First-principles data

With r²SCAN, we obtain for Y2RhAu (Amm2) an energy above the convex hull of 22 meV/atom, a crystal binding energy relative to isolated atoms of 5.17 eV per atom, a DOS(E_F) of 0.61 per eV per atom, a bare Sommerfeld coefficient of 5.80 mJ/(mol K²), a calculated density of 8.85 g/cm3 and an energy of formation including the spin-orbit interaction of -0.911 eV per atom.
With r²SCAN, we obtain for Sc2ZnSe4 spinel an isochoric molar heat capacity at 50 K of 53.2 J/(mol K), an isochoric molar heat capacity at 100 K of 114.1 J/(mol K), an isochoric molar heat capacity at 200 K of 154.7 J/(mol K), an isochoric molar heat capacity at 298 K of 165.2 J/(mol K), an isochoric molar heat capacity at 600 K of 172.2 J/(mol K) and an isochoric molar heat capacity at 1000 K of 173.6 J/(mol K).
With r²SCAN, we obtain for orthorhombic RuNi14Ge (Amm2) an energy above the convex hull of 66 meV/atom, a crystal binding energy relative to isolated atoms of 4.70 eV per atom, a DOS(E_F) of 1.11 per eV per atom, a bare Sommerfeld coefficient of 41.8 mJ/(mol K²) and a calculated density of 9.43 g/cm3.
Calculations on cubic RuTeS (P213) with r2SCAN+rVV10, harmonic, at constant volume yield a harmonic vibrational heat capacity at 298 K calculated with r2SCAN of 67.2 J/(mol K).
With PBEsol+DMFT, we obtain for rhombohedral Cu4AgNi2Ru (R-3m) an electronic specific heat coefficient C_el/T of 38.200 mJ/(mol K²).
Calculations on monoclinic PdS2Cl2 (C2/m) with PBEsol+DMFT yield an electronic specific heat coefficient C_el/T of 1.515 mJ/(mol K²).
Calculations on monoclinic iron monosilicide (FeSi) (P21/c) with PBEsol+DMFT yield an electronic specific heat coefficient C_el/T of 9.550 mJ/(mol K²). When FeSi (cubic, P213) is measured, the Sommerfeld coefficient is 5.1 mJ/(mol K²) (linear term below 0.1 K, from defect-induced carriers).
Calculations on orthorhombic Co2Cr (Immm) with PBEsol+DMFT yield an electronic specific heat coefficient C_el/T of 18.171 mJ/(mol K²).